Simulation summary

Crystal  Space group  Case  Theory  Remark  Result
orthorhombic tantalum nickel selenide  -  n-type carriers  r2SCAN with spin–orbit coupling  The undoped crystal's own electrons and holes change the coefficient by 10 μV/K or more up to 10²⁰ per cm³ at 300 K, up to 10²¹ at 600 K and up to 10²¹ at 900 K, and the second set's often at heavier doping and lower temperature too. Those values hang on the overlap, and on giving electrons and holes the same relaxation time. r2SCAN can close a real gap  highest power factor over relaxation time (300 K) 12 ×10¹⁰ W/(m K² s); highest power factor over relaxation time (600 K) 17 ×10¹⁰ W/(m K² s); highest power factor over relaxation time (900 K) 21 ×10¹⁰ W/(m K² s)
WC-type zirconium monotelluride  -  -  r²SCAN  -  formation energy -1.04 eV/atom
LaBiO2Te  #107  -  r²SCAN  -  static dielectric constant 89.4
Cu2ZrTe3  #11  -  r2SCAN+rVV10  -  reflectance (450 nm) 39 %; reflectance (550 nm) 39 %; reflectance (633 nm) 38 %; reflectance (650 nm) 37 %
Na6WP4  #186  -  r²SCAN  signs depend on the cell's orientation  piezoelectric stress coefficient (e15) 0.02 C/m²; piezoelectric stress coefficient (e31) 0.10 C/m²; piezoelectric stress coefficient (e33) -0.42 C/m²
MgTi2O4  #4  -  r2SCAN+U  -  field gradient Vzz (Mg) -1.32 ×10²¹ V/m²; field gradient's asymmetry (Mg) 0.22; quadrupole coupling size (Mg) 6.35 MHz; highest NQR line (Mg) 1.89 MHz
YCuTe2  Cm  -  HSE  -  volume 28.5 Å³/atom
Sc2Se2S  #12  -  HSE  -  electronic permittivity 7.22; refractive index 2.69; birefringence 0.122; reflectance below the gap 0.209; electronic polarisability 19.1 Å³ per formula unit